HSE06 hybrid DFT predicts that CaY2O4 (Fd-3m) has a high-frequency relative permittivity of 3.28, a refractive index (RI) of 1.81, a Δn of 0.000, a sub-gap reflectivity R of 0.083 and an electronic contribution to the polarizability of 11.4 Å³ per formula unit.
r2SCAN meta-GGA gives cotunnite-type thorium disulfide a high-frequency relative permittivity of 8.40, a lattice contribution to the permittivity ε_latt of 19.0, a refractive index (RI) of 2.90, a Δn of 0.020, a sub-gap reflectivity R of 0.237 and an electronic contribution to the polarizability of 11.5 Å³ per formula unit.
r2SCAN meta-GGA predicts that monoclinic silver palladium fluoride Ag3PdF7 (Cm, monoclinic) has a high-frequency relative permittivity of 6.32, a lattice contribution to the permittivity ε_latt of 4.64, a refractive index (RI) of 2.51, a Δn of 0.993, a sub-gap reflectivity R of 0.186 and an electronic contribution to the polarizability of 23.6 Å³ per formula unit.
r2SCAN+U and HSE06 predicts that orthorhombic strontium iron ruthenium oxide Sr4FeRuO8 (Cmmm, orthorhombic) has a high-frequency relative permittivity of 4.84, a lattice contribution to the permittivity ε_latt of 18.4, a refractive index (RI) of 2.20, a Δn of 0.117, a sub-gap reflectivity R of 0.141 and an electronic contribution to the polarizability of 25.8 Å³ per formula unit.
r2SCAN and r2SCAN+rVV10 predicts that Zn2TeSe (P3m1) has a high-frequency relative permittivity of 7.07, a lattice contribution to the permittivity ε_latt of 2.77, a refractive index (RI) of 2.66, a Δn of 0.031, a sub-gap reflectivity R of 0.206 and an electronic contribution to the polarizability of 16.1 Å³ per formula unit.
HSE06 hybrid DFT gives orthorhombic gadolinium molybdate a high-frequency relative permittivity of 3.16, a refractive index (RI) of 1.78, a Δn of 0.048, a sub-gap reflectivity R of 0.079 and an electronic contribution to the polarizability of 29.1 Å³ per formula unit. Experimentally, it has a refractive index of 1.9102 (orthorhombic, single crystal, at 532.1 nm, greatest principal value).
HSE06 hybrid DFT gives RuTe2 (Pa-3) a high-frequency relative permittivity of 14.8, a refractive index (RI) of 3.85, a Δn of 0.000, a sub-gap reflectivity R of 0.345 and an electronic contribution to the polarizability of 13.1 Å³ per formula unit.
HSE06 hybrid DFT gives tetragonal B1 Cu1 O2 (I-42d, tetragonal) a high-frequency relative permittivity of 3.87, a refractive index (RI) of 1.97, a Δn of 0.011, a sub-gap reflectivity R of 0.106 and an electronic contribution to the polarizability of 3.74 Å³ per formula unit.
HSE06 hybrid DFT gives hexagonal gallium(II) sulfide (P-6m2, hexagonal) a high-frequency relative permittivity of 5.73, a refractive index (RI) of 2.39, a Δn of 0.322, a sub-gap reflectivity R of 0.169 and an electronic contribution to the polarizability of 6.30 Å³ per formula unit. Experiment gives GaS (P63/mmc) a refractive index of 2.715 (at 633 nm). Experiment gives GaS (hexagonal, P63/mmc) an electronic permittivity of 5.3 (along c).
r2SCAN meta-GGA predicts that monoclinic cesium persulfate (P2_1/c, monoclinic) has a high-frequency relative permittivity of 2.34, a lattice contribution to the permittivity ε_latt of 3.11, a refractive index (RI) of 1.53, a Δn of 0.085, a sub-gap reflectivity R of 0.044 and an electronic contribution to the polarizability of 16.3 Å³ per formula unit.
r2SCAN meta-GGA predicts that Sr3MgSi2O8 (P-3m1) (remark: has imaginary modes) has a high-frequency relative permittivity of 3.07, a refractive index (RI) of 1.75, a Δn of 0.043, a sub-gap reflectivity R of 0.075, an electronic contribution to the polarizability of 17.4 Å³ per formula unit and a highest polar longitudinal optical phonon frequency of 1117 cm^-1.
r2SCAN meta-GGA gives BaSrMo2O8 (I-4m2) a high-frequency relative permittivity of 3.01, a lattice contribution to the permittivity ε_latt of 4.32, a refractive index (RI) of 1.73, a Δn of 0.104, a sub-gap reflectivity R of 0.072 and an electronic contribution to the polarizability of 20.6 Å³ per formula unit.
r2SCAN and r2SCAN+rVV10 predicts that monoclinic silver indium gallium selenide Ag3In2GaSe6 (C2, monoclinic) has a high-frequency relative permittivity of 8.15, a lattice contribution to the permittivity ε_latt of 2.88, a refractive index (RI) of 2.85, a Δn of 0.020, a sub-gap reflectivity R of 0.231 and an electronic contribution to the polarizability of 53.5 Å³ per formula unit.
DFT (PBEsol) gives cadmoselite (cadmium selenide) a high-frequency relative permittivity of 7.88. Experiment gives CdSe (P63mc) an electronic permittivity of 6.
PBE0 predicts that monoclinic potassium trimolybdate (C2/c, monoclinic) has a high-frequency relative permittivity of 2.85.